When Pd8Pt2Rh (C2/m) is calculated with DFT (r2SCAN), the states at the Fermi level is 1.15 per eV per atom.
We ran DFT (r2SCAN) on FeIn5Ti (P4/mmm) and found that its states at the Fermi level is 0.49 per eV per atom.
We ran DFT (r2SCAN) on YAg6Si2 (P4/mmm) and found that its states at the Fermi level is 0.30 per eV per atom.
When As4NiPd3Ti2Zr (Pm) is calculated with DFT (r2SCAN), the states at the Fermi level is 0.16 per eV per atom.
When CuFeIn2Ir2Ti2 (P-4m2) is calculated with DFT (r2SCAN), the states at the Fermi level is 0.54 per eV per atom.
When Cu3Hf2Sc3 (Immm) is calculated with DFT (r2SCAN), the states at the Fermi level is 0.91 per eV per atom.
When HgSe (P42/mnm) is calculated with r2SCAN+rVV10, the states at the Fermi level is 0.006 per eV per atom.
We ran DFT (r2SCAN) on PdPt2Te2 (P-1) and found that its states at the Fermi level is 0.39 per eV per atom.
When Al3FeHfRh2Zr2 (Amm2) is calculated with DFT (r2SCAN), the states at the Fermi level is 0.50 per eV per atom.
We ran DFT (r2SCAN) on AlAuHf4N2 (P-6m2) and found that its states at the Fermi level is 0.31 per eV per atom.
We ran DFT (r2SCAN) on Y4Co (Fdd2) and found that its states at the Fermi level is 0.93 per eV per atom.
We ran DFT (r2SCAN) on Gd5Si3 (P63/mcm) and found that its states at the Fermi level is 0.27 per eV per atom.
When CaCu3Sr (Cmcm) is calculated with DFT (r2SCAN), the states at the Fermi level is 0.44 per eV per atom.
When Al6CoGa2 (Immm) is calculated with DFT (r2SCAN), the states at the Fermi level is 0.20 per eV per atom.
We ran DFT (r2SCAN) on GaHfPt4Zn2 (P4/mmm) and found that its states at the Fermi level is 0.25 per eV per atom.
We ran DFT (r2SCAN) on B6Ir8PdZn (Pmmm) and found that its states at the Fermi level is 0.38 per eV per atom.
When HfZrPd2Cu2Al2 (P-4m2) is calculated with DFT (r2SCAN), the states at the Fermi level is 0.36 per eV per atom.
We ran DFT (r2SCAN) on Cu4Ga4La3 (Immm) and found that its states at the Fermi level is 0.80 per eV per atom.
When Bi3InPd (C2/m) is calculated with r2SCAN+rVV10, the states at the Fermi level is 0.37 per eV per atom.
We ran DFT (r2SCAN) on Ba3InO9Ti2 (P-3m1) and found that its states at the Fermi level is 0.36 per eV per atom.
We ran DFT (r2SCAN) on Nb2V9Zr (R-3m) and found that its states at the Fermi level is 1.16 per eV per atom.
When Sr2Au6SnSi (Pmmn) is calculated with DFT (r2SCAN), the states at the Fermi level is 0.36 per eV per atom.
We ran r2SCAN+rVV10 on GeTe3Zr3 (I4132) and found that its states at the Fermi level is 0.39 per eV per atom.
We ran DFT (r2SCAN) on Ni6S2Si (I4mm) and found that its states at the Fermi level is 0.48 per eV per atom.